DFT results

NaGe3P3 (space group Pmc21)
functional: r2SCAN, averaged at 300 K
mean hole mass: 0.94 mₑ

Pb4SnSe5 (space group I4/mmm), -0.8% uniaxial strain along [001]
functional: DFT-PBE
remark: doubtful: the gap is so narrow that the bands may be crossed or inverted
computed smallest direct gap: 0.125 eV